| Compound | Space group | System | Method | Remark | Result |
|---|---|---|---|---|---|
| La3Ni2Rh7 | R-3m | - | r2SCAN | - | optical reflectivity R at 450 nm 57 %; optical reflectivity R at 550 nm 61 %; optical reflectivity R at 633 nm 65 %; optical reflectivity R at 650 nm 66 % |
| RbMoF4 | P21/c | - | r2SCAN+U | - | magnetic moment per atom 0.0 μ_B/atom |
| ZnGaAsS | No. 160 | silicon dopant on a gallium site, in the growth that favours it most | r2SCAN with HSE06 band edges | - | E$_{f}$(q = +1, E$_{F}$ = E$_{VBM}$) -0.64 eV; E$_{f}$(q = 0, E$_{F}$ = E$_{VBM}$) 1.26 eV; E$_{f}$(q = -1, E$_{F}$ = E$_{VBM}$) 3.29 eV |
| Pt$_{7}$Ag$_{5}$ | No. 12 | - | r2SCAN | - | lattice parameter a 9.787 Å; lattice parameter b 5.617 Å; c-axis lattice parameter 8.436 Å |
| Na$_{4}$PuO$_{5}$ | No. 87 | - | r2SCAN | - | hull distance 1 meV atom⁻¹; crystal binding energy relative to isolated atoms 4.44 eV atom⁻¹; D$_{calc}$ 5.39 g/cm3; formation energy E$_{f}$ calculated with spin–orbit coupling (SOC) -2.313 eV atom⁻¹ |
| YFeCo | No. 187 | - | r2SCAN | - | shear modulus G 50.9 GPa; elastic modulus (E) 132 GPa; Poisson ratio 0.30; D$_{calc}$ 6.35 g/cm3; hydrostatic bulk modulus 106 GPa; universal anisotropy index A^U 0.29 |
| CaHf(PO4)2 | C2/m | - | r2SCAN | - | effective mass of holes in the b direction 1.8 m₀; valence-band hole effective mass at an angle of 20° to c 9.9 m₀ |
| Mg15Bi | P-6m2 | neutral N interstitial, 32-atom cell | r2SCAN | - | electronic density of states near the Fermi level (within about 0.4 eV) 0.391 states/eV per atom |
| Y$_{2}$SbTe | No. 12 | - | r2SCAN | - | volume per atom 30 Å³/atom |
| Ag(111) on top of HfO$_{2}$(100) (polar orthorhombic hafnia type) | - | - | r2SCAN+rVV10 | this method failed a lab check: a work of adhesion's change between two substrates | work of separation W$_{sep}$ 0.69 J/m2; W$_{ad}$ (capped at 2γ_metal) 0.69 J/m2; Young–Dupré contact angle 117 deg |
| Li2Si3O7 | Pbcm | -1.6% uniaxial strain along [100] | DD-r2SCANH | - | calculated lowest direct bandgap 9.914 eV |
| Rh₂NdB₂C | I4/mmm, #139 | - | r2SCAN | - | mean imaginary part of the interband dielectric function from 800 to 2500 nm 22 |
| Co$_{3}$RhAl$_{4}$ | No. 123 | - | r2SCAN | - | rhodium electric field gradient (V$_{zz}$) 1.91 ×10²¹ V/m²; EFG asymmetry (Rh) 0.00 |
| Na$_{3}$As (trisodium arsenide) | No. 194 | - | r2SCAN | - | electron Fröhlich parameter α$_{e}$ 0.481; electron polaron binding energy 11 meV; polaron-renormalized electron effective mass 0.11 m₀; hole polaron coupling constant (Froehlich alpha) 1.90; hole polaron binding energy 43 meV; polaron mass for holes 3.7 m₀ |
| amorphous La$_{0.54}$Y$_{0.24}$Al$_{0.22}$O$_{0.63}$N$_{0.58}$ | - | - | r2SCAN+rVV10 | a learned potential made the glass; this method failed its lab check; its conductivities tend to be low | AF thermal conductivity at room temperature 0.705 W/mK; α(300 K) 0.349 mm²/s |
| Cu(C$_{2}$SO$_{4}$F$_{3}$)$_{2}$·4H$_{2}$O | No. 2 | - | r2SCAN+rVV10 shifted to the HSE06 gap | - | refractive index n for 589 nm light polarised at 42° to the c axis 1.45; refractive index n for 589 nm light polarised at 50° to the c axis 1.52; refractive index n at 45° from [100] (λ = 589 nm) 1.58 |
| Er$_{3}$PdSn$_{3}$ | No. 12 | (2 0 $\bar{1}$) slab | r2SCAN | - | E$_{vac}$ − E$_{F}$ 3.4 eV |
| Y$_{2}$In$_{3}$Ga$_{3}$N$_{8}$ | No. 156 | - | r2SCAN | - | volume per atom 15 Å³/atom |
| CoGa3 on AlN(0001) | - | - | r2SCAN | - | interface energy 1.82 J/m2 |
| CaAg4Cl6 | Cm | - | r2SCAN+rVV10 | - | density of states effective mass for electrons 0.36 m₀; N$_{c}$ at room temperature 5.5e+18 cm⁻³; energy difference between the first and second conduction bands 1.39 eV; effective mass (holes) 2.2 m₀; valence-band density-of-states effective mass 4.7 m₀; effective density of states in the valence band at room temperature 2.6e+20 cm⁻³ |
| Ga$_{2}$S$_{2}$Te | No. 9 | - | PET-MAD-S 1.6 (machine-learned potential) | - | G$_{VRH}$ 19.65 GPa; VRH Young's modulus 48.69 GPa; Voigt-Reuss-Hill Poisson ratio ν$_{VRH}$ 0.239; polycrystalline longitudinal sound velocity 3.667 km/s; polycrystalline shear wave velocity 2.148 km/s; Debye characteristic temperature from elastic data 239.9 K |
| BiMoSbSe$_{5}$ | No. 2 | - | r2SCAN+rVV10 | - | volume per atom 26 Å³/atom |
| RbCO$_{2}$N$_{5}$ | No. 9 | electron carriers | r2SCAN+SOC | The electrons are so heavy that they may hop rather than move in bands, which the calculation assumes | 300 K Seebeck coefficient when doped to 1e+18 carriers per cubic centimeter -797 μV/K; 300 K Seebeck coefficient when doped to 1e+19 carriers per cubic centimeter -599 μV/K; 300 K Seebeck coefficient when doped to 1e+20 carriers per cubic centimeter -400 μV/K; 300 K Seebeck coefficient when doped to 1e+21 carriers per cubic centimeter -198 μV/K |
| CeTeCl | No. 129 | - | r2SCAN+rVV10 | - | minimum Ce–Cl interatomic distance 2.99 Å; minimum Ce–Te interatomic distance 3.27 Å |
| AgP$_{3}$O$_{8}$ | No. 12 | mobile holes (h⁺) | HSE06+SOC | The holes are so heavy that they may hop rather than move in bands, which the calculation assumes | peak τ-scaled power factor σS²/τ at room temperature 12 ×10¹⁰ W/(m K² s); peak τ-scaled power factor σS²/τ at 600 K 11 ×10¹⁰ W/(m K² s); peak τ-scaled power factor σS²/τ at 900 K 8.7 ×10¹⁰ W/(m K² s) |
| Au₂SmSi₂ | I4/mmm, #139 | - | r2SCAN | - | shear modulus G 54.2 GPa; elastic modulus (E) 142 GPa; Poisson ratio 0.31; D$_{calc}$ 10.7 g/cm3; hydrostatic bulk modulus 124 GPa; universal anisotropy index A^U 0.53 |
| Rb$_{2}$CdGeSe$_{4}$ | No. 82 | +4.5% shear strain between [100] and [001] | HSE06 | - | electron effective mass 0.30 m₀ |
| Ca2BiHfO6 | R3 | - | r2SCAN | - | mean Ca on-site force constant 131 N/m; mean Bi on-site force constant 268 N/m; mean Hf on-site force constant 317 N/m; mean O on-site force constant 141 N/m |
| CuZn(110) on top of Mg-terminated aluminium diboride-structured MgB$_{2}$(0001) | - | - | r2SCAN+rVV10 | - | work of separation W$_{sep}$ 2.48 J/m2; W$_{ad}$ (capped at 2γ_metal) 2.48 J/m2; Young–Dupré contact angle 58 deg; interfacial separation 2.29 Å |
| CaTiIr$_{2}$Al | No. 119 | - | r2SCAN | - | elastic modulus c$_{11}$ 170 GPa; elastic modulus c$_{12}$ 103 GPa; elastic modulus c$_{13}$ 116 GPa; elastic modulus c$_{33}$ 226 GPa; elastic modulus c$_{44}$ 33.1 GPa; elastic modulus c$_{66}$ 65.4 GPa |
| V$_{2}$AlC(0001) [P6$_{3}$/mmc]/GdAlO$_{3}$(100) [Pnma] | - | - | r2SCAN+rVV10 | this method failed a lab check: work of separation | work of separation W$_{sep}$ 2.32 J/m2 |
| In2Ga3PAs4 | Imm2 | (100) surface, 8.2 Å film | LDA | doubtful: it includes the strain energy of another functional's geometry | surface energy 0.7 J/m2 |